{"formula": "GaAl2N3", "sg": "Imm2, no. 44", "xc": "PET-OMAD-S (machine-learned potential)", "volume of the unit cell (Z = 2) [Å³]": 129.4}
{"formula": "FeNi8", "sg": "Cmmm", "xc": "r²SCAN", "volume of the unit cell (Z = 4) [Å³]": 384.1, "volume per atom [Å³]": 10.67}
{"formula": "Sb", "sg": "P6_3/mmc, no. 194", "xc": "DFT-LDA", "volume of the unit cell (2 atoms) [Å³]": 53.26}
{"formula": "Pb2SbNbO6", "sg": "P4/mmm, no. 123", "xc": "MACE-MPA-0 (machine-learned potential)", "volume of the unit cell (Z = 1) [Å³]": 148.2}
{"formula": "Y11PaTa3MoO28", "sg": "P2, no. 3", "xc": "r²SCAN", "volume of the unit cell (Z = 1) [Å³]": 581.7}
{"formula": "Rb2TlBiCl6", "sg": "Fm-3m, no. 225", "xc": "GGA-PBEsol", "volume of the unit cell [Å³]": 1430, "number of formula units Z": 4}
{"formula": "InGa2Y3N6", "sg": "Amm2", "xc": "PET-OMat-S (machine-learned potential)", "volume of the unit cell (Z = 2) [Å³]": 366.0}
{"formula": "In4GaSb5", "sg": "R3m, no. 160", "xc": "MACE-MPA-0 (machine-learned potential)", "volume of the unit cell (hexagonal axes) [Å³]": 1046, "number of formula units Z": 3, "volume per atom [Å³]": 34.85}
{"formula": "beta-SnF2", "sg": "P212121", "xc": "GGA-PBEsol", "volume of the unit cell (Z = 4) [Å³]": 210.3}
{"formula": "Ge7Si", "sg": "Cm, no. 8", "xc": "DFT-LDA", "volume of the unit cell [Å³]": 355.2, "number of formula units Z": 2}
{"formula": "Cu3FeS4", "sg": "P-43m, no. 215", "xc": "HISS", "volume of the unit cell [Å³]": 156.8, "number of formula units Z": 1, "volume per atom [Å³]": 19.60}
{"formula": "Ag2Zn(CO3)2", "sg": "R-3, no. 148", "xc": "r²SCAN+rVV10", "volume of the unit cell (hexagonal axes) [Å³]": 359.7, "number of atoms in the cell": 33}